Calculated properties

According to PBEsol, GaZnAg3Mg (space group P2_1/m, #11) has a unit cell volume (12 atoms) of 199.3 Å³ and a volume per atom of 16.61 Å³.
At the PBEsol+D3(BJ) level, Cd4MgS5 (space group I-4, #82) shows a unit cell volume of 479.1 Å³ and a number of formula units Z of 2.
According to r2SCAN, Ir3O5 (space group C2/c, #15) has a unit-cell volume of 354.2 Å³ and a number of formula units Z of 4.
According to PBEsol, C1b CoMnSb has a unit-cell volume (12 atoms) of 193.9 Å³.
According to PBE, Pb2TiBeSr (space group P4/nmm, #129) has a volume of the unit cell (10 atoms) of 249.0 Å³ and a volume per atom of 24.90 Å³.
At the r2SCAN+rVV10 level, Bi3Ga8Sb5 (space group Pm, #6) shows a volume of the unit cell (Z = 1) of 472.5 Å³ and a volume per atom of 29.53 Å³.
According to PET-MAD-S 1.6 (machine-learned potential), ZnCdS2 (space group P3m1, #156) has a volume of the conventional unit cell (4 atoms) of 89.51 Å³ and a volume per atom of 22.38 Å³.
At the PBEsol level, K2ZrWO6 (space group P4/mmm) shows a unit cell volume of 131.8 Å³ and a number of atoms in the cell of 10.
At the PET-OMat-S (machine-learned potential) level, In4PSbAs2 (space group Pmm2, #25) shows a unit-cell volume of 243.2 Å³ and a number of formula units Z of 1.
According to GFN1-xTB (tight binding), SnGe7 (space group R3, #146) has a unit cell volume (hexagonal axes) of 544.9 Å³, a number of atoms in the cell of 24 and a volume per atom of 22.70 Å³.
According to r2SCAN, Zr2Hf6C (space group P-3m1, #164) has a volume of the unit cell of 188.3 Å³ and a number of atoms in the cell of 9.
According to PBE, Bi2FeRuO6 (space group R3) has a unit cell volume (hexagonal axes, 30 atoms) of 385.5 Å³ and a volume per atom of 12.85 Å³.
At the PBE level, AlPdGd (space group P-62m, #189) shows a cell volume of 184.1 Å³ and a number of atoms in the cell of 9.
At the EAM (force field) level, Pd3Co (space group Pm-3m, #221) shows a conventional cell volume (4 atoms) of 55.84 Å³.
At the r2SCAN+rVV10 level, TbSm2Cs3Se6 (space group C2/m, #12) shows a volume of the unit cell (Z = 2) of 787.9 Å³.
According to PET-OMAD-S (machine-learned potential), SiSn (space group Pm) has a conventional cell volume (8 atoms) of 213.7 Å³.
According to r2SCAN+rVV10, Zn2NF (zinc nitride fluoride) (space group Pna2_1, #33) has a unit cell volume (Z = 4) of 208.6 Å³ and a volume per atom of 13.04 Å³.
At the r2SCAN level, Pt2IrMg6 (space group P-3m1, #164) shows a volume of the unit cell (9 atoms) of 151.0 Å³.
At the HSE06 level, TaBiMgBaO6 (space group F-43m, #216) shows a cell volume V of 514.9 Å³ and a number of formula units Z of 4.
According to SevenNet-l3i5 (machine-learned potential), Co4SiGe3 (space group R3) has a unit cell volume (hexagonal axes) of 289.9 Å³, a number of formula units Z of 3 and a volume per atom of 12.08 Å³.
At the PBEsol level, L12 MnNi3 (space group Pm-3m) shows a conventional cell volume (4 atoms) of 43.04 Å³ and a volume per atom of 10.76 Å³.
At the r2SCAN level, Ni2TaZrSi4 (space group P4mm, #99) shows a unit-cell volume (Z = 1) of 115.2 Å³ and a volume per atom of 14.39 Å³.
At the PBE level, CdTe (cadmium telluride) (space group P6_3/mmc, #194) shows a volume of the unit cell of 116.6 Å³, a number of formula units Z of 2 and a volume per atom of 29.15 Å³.
At the SevenNet-0 (machine-learned potential) level, ScHfAu4Si2 (space group Amm2) (remark: doubtful: it relaxed to a cell whose proportions differ from the given one's by over 8%) shows a unit-cell volume (Z = 2) of 282.4 Å³ and a volume per atom of 17.65 Å³.